Computed values

At the Boltzmann equation in r²SCAN+rVV10 level, CdMgTeS (space group R3m) shows a Wigner coherence term as a fraction of the total lattice thermal conductivity at 300 K (r2SCAN, Boltzmann transport) of 1.00 %, a ratio of maximum to minimum directional lattice thermal conductivity at 300 K from the Boltzmann transport equation with the r2SCAN functional of 1.50, a smallest eigenvalue of the κ_L tensor at 300 K (r2SCAN-BTE) of 5.22 W m-1 K-1, a mean relative phonon linewidth at 300 K (BTE, r2SCAN) of 1.40 % and an average lattice thermal conductivity at 300 K (r2SCAN+rVV10) of 6.97 W m-1 K-1. According to PBEsol+D3, BSi₂P (space group I4̄2d) has a lowest q = 0 optical phonon frequency ν_opt (minus sign if imaginary) of 193.1 cm-1. According to r2SCAN meta-GGA, the (001) surface of CrB-type yttrium monosilicide (space group Cmcm) (5.7 Å film) has an electronic density of states near the Fermi level (within about 0.2 eV) of 1.112 states/eV per atom. At the r²SCAN+U level, the (010) surface of chromium vanadate-III (outermost layer half a layer of Cr, subsurface 2 O) shows a Δz of surface Cr (positive away from the slab center) of -1.31 angstrom. According to r2SCAN meta-GGA, TiMgYS₄ (space group Imma) has a theoretical E_g of 0.18 eV. According to r²SCAN+rVV10, the (01-1) surface of (O2)PdF5 (space group P1) (ending in 2 O (out of O2Pd) over F and F) (remark: The work function lies outside the usual range, so it may be wrong) has a work function of 7.36 eV. According to HSE06 hybrid DFT, Zn₄SSeTe₂ (space group I4̄2m) has a direction-averaged hole mass m_h (harmonic mean) of 0.280 m0. According to DFT (PBEsol), CdAgSbS₄ (space group I4̄) has a bulk modulus K of 24 GPa. According to r2SCAN meta-GGA, Ir₂Zr₂Ca (space group I4/mmm) has an EFG tensor eigenvalue V_zz for Ca of 1.52 ×10²¹ V/m², an EFG asymmetry parameter η at the Ca site of 0.00, an absolute value of eQV_zz/h at the calcium nucleus of 1.50 MHz, a highest Ca NQR frequency of 0.321 MHz, an EFG tensor eigenvalue V_zz for Zr of 7.48 ×10²¹ V/m² and an EFG asymmetry parameter η at the Zr site of 0.00. According to r2SCAN meta-GGA, BaZnAlSi2 (space group I-4m2) has an ε′(633 nm) of 13 and an imaginary part of the dielectric function at 633 nm of 25. According to HSEsol+SOC, AlPd₃ (space group I4/mcm) has an electronic density of states near the Fermi level (within about 0.4 eV) of 0.341 states/eV per atom. At the r2SCAN meta-GGA level, the (111̄) surface of Ta₂YO₅N (space group Pc) shows a γ_surf of 1.57 J m-2.